* GeSi₅ in R32, no. 155: GAM volume of the unit cell (hexagonal axes) 738.1 Å³, number of formula units Z 6
* TaTiGe2Si2 in Amm2: GGA-PBEsol volume of the unit cell 179.9 Å³, number of formula units Z 2, volume per atom 14.99 Å³
* Ba3Pb2SnS6 in C2: r²SCAN volume of the unit cell (24 atoms) 723.9 Å³
* Tl₃InP₂Bi₂ in C2, no. 5: MACE-MPA-0 (machine-learned potential) volume of the unit cell 539.6 Å³, number of atoms in the cell 16
* LiAgAlInS₄ in I4̄, no. 82: PET-OMat-S (machine-learned potential) volume of the unit cell 359.1 Å³, number of formula units Z 2
* Mg2Cd2O3S in P4/mmm: MACE-MPA-0 (machine-learned potential) volume of the unit cell 112.0 Å³, number of formula units Z 1
* Zr₂ZnN in Cmcm, no. 63: HSE volume of the unit cell (16 atoms) 249.9 Å³
* La₃BiO₃ in P4₂/mnm, no. 136: r²SCAN volume of the unit cell 633.4 Å³, number of atoms in the cell 28, volume per atom 22.62 Å³
* PdPt₃Si₄ in Pm, no. 6: r²SCAN volume of the unit cell (Z = 1) 120.0 Å³
* ZrTaNb in P3m1, no. 156: MS1 volume of the unit cell 57.64 Å³, number of atoms in the cell 3
* MgZnO₂ in P4/nmm, no. 129: WC volume of the unit cell 76.53 Å³, number of formula units Z 2
* BaGeSi in R3m, no. 160: PBE+D3 volume of the unit cell (hexagonal axes) 253.7 Å³, number of atoms in the cell 9
* NaInO2 in R-3m: r2SCAN+rVV10 volume of the unit cell (hexagonal axes, Z = 3) 146.6 Å³
* MoFe₄ in I4/mmm, no. 139: r²SCAN volume of the unit cell (10 atoms) 123.7 Å³
* InCuO in Aem2, no. 39: GGA-PBEsol volume of the unit cell (Z = 8) 395.9 Å³, volume per atom 16.49 Å³
* Pd2AuSn2 in P-3m1: PET-OMat-S (machine-learned potential) volume of the unit cell (Z = 1) 101.9 Å³
* CoNiTi₂O₆ in R3, no. 146: rigid-ion Morse (force field) (remark: not the ground state) volume of the unit cell (hexagonal axes, 30 atoms) 314.8 Å³, volume per atom 10.49 Å³
* CaCd₂Ga₂N₄ in Cm, no. 8: GGA-PBEsol volume of the unit cell 245.8 Å³, number of formula units Z 2
* Sr5Ca3Mn6Fe2O24 in Pm: r2SCAN+U volume of the unit cell 436.0 Å³, number of formula units Z 1, volume per atom 10.90 Å³
* trigonal Te in P3221: PET-MAD-S 1.6 (machine-learned potential) (remark: doubtful: it relaxed to a cell whose proportions differ from the given one's by over 8%) volume of the unit cell 109.5 Å³, number of atoms in the cell 3
* MgAgSe₂O₆ in C2/m, no. 12: r2SCAN+D3(BJ) volume of the unit cell (20 atoms) 286.3 Å³
* ZrCoNiZn in F4̄3m, no. 216: r²SCAN volume of the unit cell 218.0 Å³, number of formula units Z 4
* PbPt2Te3 in P-3m1: r2SCAN+rVV10 volume of the unit cell 309.0 Å³, number of atoms in the cell 12, volume per atom 25.75 Å³
* CdAlNO in Pmc2₁, no. 26: MACE-MPA-0 (machine-learned potential) volume of the unit cell (Z = 2) 104.6 Å³
* LaY17Ir6O36 in P1: r2SCANh volume of the unit cell (60 atoms) 817.8 Å³
* hexagonal Pd₂Ge in P6̄2m, no. 189: SevenNet-l3i5 (machine-learned potential) volume of the unit cell 139.6 Å³, number of atoms in the cell 9, volume per atom 15.51 Å³
* TbCoSi in Pnma, no. 62: r²SCAN volume of the unit cell 200.2 Å³, number of atoms in the cell 12
* K₃MgZn₂As₃O₁₂ in C2, no. 5: SevenNet-l3i5 (machine-learned potential) volume of the unit cell 758.0 Å³, number of formula units Z 2
* GeSi3 in P2/m: r²SCAN volume of the unit cell 165.5 Å³, number of atoms in the cell 8
* CdZnS₂ in R3m, no. 160: PBE+D3(BJ) volume of the unit cell (hexagonal axes) 264.8 Å³, number of formula units Z 3, volume per atom 22.06 Å³
* BaSrW2O8 in I-4m2: r²SCAN volume of the unit cell 435.3 Å³, number of atoms in the cell 24
* Al₂InSb₃ in Cmc2₁, no. 36: GGA-PBEsol volume of the unit cell (Z = 4) 741.9 Å³